formula & space group & system & method & remark & result \\
\hline
Sr2SnO3Se & Ama2 & - & MACE-MPA-0 (machine-learned potential) & - & frequency of the lowest Γ-point optical mode (negative values denote imaginary frequencies) -49.68 cm-1 \\
monoclinic K$_2$CdBr$_2$Cl$_2$ & #12 & (001)-plane biaxial strain: -2.25% & DFT (r2SCAN) & - & frequency of the lowest Γ-point optical mode (negative values denote imaginary frequencies) 55.90 cm-1 \\
orthorhombic ordered Sc$_{0.5}$In$_{0.5}$N & #38 & - & DFT (PBEsol) & - & frequency of the lowest Γ-point optical mode (negative values denote imaginary frequencies) 119.9 cm-1 \\
B5N4Sb & I-4 & - & PET-MAD-S 1.6+D3(BJ) (machine-learned potential) & - & frequency of the lowest Γ-point optical mode (negative values denote imaginary frequencies) 292.8 cm-1 \\
tetragonal Zr$_4$NiCu & #97 & - & DFT (r2SCAN) & - & frequency of the lowest Γ-point optical mode (negative values denote imaginary frequencies) 108.8 cm-1 \\
cubic NbAl$_3$ & #221 & - & DFT (r2SCAN) & - & frequency of the lowest Γ-point optical mode (negative values denote imaginary frequencies) 221.9 cm-1 \\
rhombohedral BaSiF$_6$ & #148 & - & r²SCAN+D3(BJ)-ATM & - & frequency of the lowest Γ-point optical mode (negative values denote imaginary frequencies) 62.43 cm-1; average ε$_∞$ 2.133; directionally averaged long-wavelength refractive index 1.460; optical birefringence (extraordinary minus ordinary) -0.009 \\
rhombohedral CsInC$_2$S$_6$ & #148 & - & DFT (r2SCAN) & - & frequency of the lowest Γ-point optical mode (negative values denote imaginary frequencies) 26.65 cm-1; average ε$_∞$ 4.872; directionally averaged long-wavelength refractive index 2.207 \\
trigonal SrAg$_2$S$_2$ & #164 & - & DFT (PBEsol) & - & frequency of the lowest Γ-point optical mode (negative values denote imaginary frequencies) 63.83 cm-1 \\
trigonal Hg$_6$S$_2$Se$_3$Te & #156 & - & DFT (PBEsol) & - & frequency of the lowest Γ-point optical mode (negative values denote imaginary frequencies) 14.53 cm-1; κ$_l$,avg (300 K) 0.418 W m-1 K-1; κ$_{lat}$ ⊥ c at 300 K 0.451 W m-1 K-1; isotropic average of the lattice thermal conductivity tensor at 300 K in the absence of isotopic disorder 0.419 W m-1 K-1 \\
monoclinic Hg$_3$SbI$_3$ & #6 & - & DFT (PBEsol) & - & frequency of the lowest Γ-point optical mode (negative values denote imaginary frequencies) 12.64 cm-1 \\
trigonal Co$_2$Si$_2$Ge & #164 & - & DFT (PBEsol) & - & frequency of the lowest Γ-point optical mode (negative values denote imaginary frequencies) 156.9 cm-1; phonon-induced electrical resistivity parallel to the basal plane at 300 K 29.75 μΩ-cm; phonon resistivity ρ$_{ph}$ parallel to c at T = 300 K 47.46 μΩ-cm; electron-phonon interaction constant lambda 0.237; electronic mean free path at T = 300 K 7.883 nm \\
tetragonal Nb$_2$Fe$_3$Al & #123 & - & PET-OMat-S (machine-learned potential) & - & frequency of the lowest Γ-point optical mode (negative values denote imaginary frequencies) 100.9 cm-1 \\
ZnTe & P63mc & - & Stillinger-Weber (force field) & - & frequency of the lowest Γ-point optical mode (negative values denote imaginary frequencies) 27.76 cm-1 \\
tetragonal ordered BeS$_{0.8}$Te$_{0.2}$ & #119 & - & DFT (LDA) & - & frequency of the lowest Γ-point optical mode (negative values denote imaginary frequencies) 96.25 cm-1; average ε$_∞$ 5.991; directionally averaged long-wavelength refractive index 2.448; optical birefringence (extraordinary minus ordinary) -0.025 \\
triclinic Ge$_4$RuP$_4$ & #1 & (001)-plane biaxial strain: -3% & hybrid DFT (HSE06) & - & frequency of the lowest Γ-point optical mode (negative values denote imaginary frequencies) 142.1 cm-1 \\
MgPbSSe & P-6m2 & - & rVV10 & - & frequency of the lowest Γ-point optical mode (negative values denote imaginary frequencies) 34.81 cm-1 \\
rhombohedral RbBaSrO$_6$I & #146 & - & r²SCAN+D3(BJ) & doubtful & frequency of the lowest Γ-point optical mode (negative values denote imaginary frequencies) 26.83 cm-1; average ε$_∞$ 3.006; directionally averaged long-wavelength refractive index 1.734; optical birefringence (extraordinary minus ordinary) -0.056 \\
cubic perovskite CsMgCl$_3$ & - & 2 GPa & BLYP & - & frequency of the lowest Γ-point optical mode (negative values denote imaginary frequencies) 82.95 cm-1; average ε$_∞$ 2.937; directionally averaged long-wavelength refractive index 1.714; optical birefringence (extraordinary minus ordinary) 0.000 \\
rhombohedral ordered In$_{0.2}$Ga$_{0.8}$P$_{0.2}$As$_{0.8}$ & #160 & (0001)-plane biaxial strain: +0.75% & hybrid DFT (HSE06) & - & frequency of the lowest Γ-point optical mode (negative values denote imaginary frequencies) 41.42 cm-1 \\
A15 V$_3$Ge & - & -1% [001] uniaxial strain & HSE12s & - & frequency of the lowest Γ-point optical mode (negative values denote imaginary frequencies) 110.5 cm-1 \\
ThSi2-type YSi2 & I41/amd & +0.5% biaxial strain in the (001) plane & PET-OMat-S (machine-learned potential) & - & frequency of the lowest Γ-point optical mode (negative values denote imaginary frequencies) 95.86 cm-1 \\
CdCu2SiS4 & Pmn21 & on the lattice of MnCu2SiS4 & DFT (r2SCAN) & - & frequency of the lowest Γ-point optical mode (negative values denote imaginary frequencies) 47.71 cm-1 \\
rhombohedral ordered InAs$_{0.6}$Sb$_{0.4}$ & #160 & - & DFT (PBEsol) & - & frequency of the lowest Γ-point optical mode (negative values denote imaginary frequencies) 25.42 cm-1 \\